According to DFT (r2SCAN), Ga1 S2 Sc3 [#71] has a second-order elastic constant C44 of 47.0 GPa, a second-order elastic constant C55 of 94.0 GPa and a second-order elastic constant C66 of 43.5 GPa.
At the DFT (r2SCAN) level, C3 Co3 Mn4 Sc2 [#15] shows a V_zz(Sc) of 1.82 ×10²¹ V/m², a (V_xx − V_yy)/V_zz at the Sc site of 0.83, a size of the Sc NMR quadrupolar coupling C_Q of 9.68 MHz and a highest nuclear quadrupole resonance frequency of scandium of 1.92 MHz.
At the HSEsol level, MoCr3Al2C2 [P3m1] (+1% biaxial strain in the (10-10) plane) shows a DOS within ~0.2 eV of E_F of 0.344 states/eV per atom, a strain energy E_s of 3.264 meV/atom and a half-trace of the in-plane stress tensor (compression negative) of 4.792 GPa.
At the r²SCAN+rVV10 level, thorium triselenide (ThSe3) [#11] (at 300 K) shows a median speed of heat-carrying phonons along the highest-κ direction of 1.3 km/s and a median relaxation time τ of the heat carriers in the direction of maximum thermal conductivity of 20 ps.
At the r²SCAN+rVV10 level, Nb2 Ni1 S4 Se2 [#12] (at 300 K) shows a median phonon mean free path for heat conduction of 91 nm, a median group speed of heat-conducting phonon modes of 2.9 km/s and a thermal-conductivity-weighted median phonon lifetime of 25 ps.
At the r²SCAN+rVV10 level, S8 Se1 Ta3(101) [#11] (remark: perhaps lowered by a distortion) shows a γ_surf of 0.35 J/m².
According to r²SCAN+rVV10, a-Hf0.75Si0.13Ge0.12Ox (remark: a learned potential made the glass) has a mass density ρ_m of 7.77 g cm⁻³.
According to DFT (r2SCAN), P2 S8 Zn3 [#118] has a position of the strongest Raman peak of 413 cm^-1, an area fraction of the most intense Raman line in per cent of 28, a scattering efficiency of the strongest Raman-active phonon of 560 ×10⁻⁹ per cm per sr, a sum of the scattering efficiencies of all Raman lines of 2000 ×10⁻⁹ per cm per sr and an isotropic average of the electronic dielectric tensor of 5.21.
According to DFT (r2SCAN), Ba1 Cu1 P3 Si2 [#11] (at 300 K) has a third-order anharmonic force in classically sampled thermal configurations as a percent of the harmonic force of 19, a percentage contribution of four-phonon processes to the scattering of heat-carrying phonons of 15 and a percentage of lattice thermal conductivity from wave-like tunnelling of 5.
At the DFT (r2SCAN) level, B1 Ta1 V2 [#63] shows an ω_p of 3.52 eV, an RMS Fermi velocity of 2.93 ×10⁵ m/s, a figure of merit ρ_0λ of 12.7 ×10⁻¹⁶ Ω m², a lowest plasma frequency ω_p of 2.74 eV, a largest principal value of ω_p of 3.95 eV and a ρ × λ (best axis) of 9.86 ×10⁻¹⁶ Ω m².
According to DFT (LDA), Cd4 S1 Se2 Te3 Zn2 [#1] has a theoretical lowest direct band-gap energy E_dir of 0.458 eV.
At the DFT (r2SCAN) level, Ca3Zn8 [Immm] shows a spectral width of the hyperbolic regime of 0.00 eV and an interband ε_2 averaged over 800–2500 nm of 35.
According to DFT (r2SCAN), tetragonal BaNi2P4 (remark: elastically unstable) has a second-order elastic constant C11 of 109 GPa, a second-order elastic constant C12 of 146 GPa, a second-order elastic constant C13 of 71.2 GPa, a second-order elastic constant C33 of 170 GPa, a second-order elastic constant C44 of 66.7 GPa and a second-order elastic constant C66 of 49.7 GPa.
At the DFT (r2SCAN) level, Ba3 Ga2 N4 [#52] (at 600 K) shows a κ_L,a of 1.0 W/(m K), a lattice thermal conductivity along the b axis of 1.9 W/(m K) and a c-axis phonon thermal conductivity k_ph of 0.91 W/(m K).
At the Meep, on r²SCAN level, Co1 Ru1 Si2 [#4] (gap: own, wavelength: 193, period: 100, width: 30, height: 150) shows a wire-grid PER at 193 nm of 28.8 dB and a WGP transmittance at 193 nm of 30 %.
According to r²SCAN+rVV10, As1 La6 P2 S3 [#12] has a ρ × λ (worst axis) of 22.2 ×10⁻¹⁶ Ω m².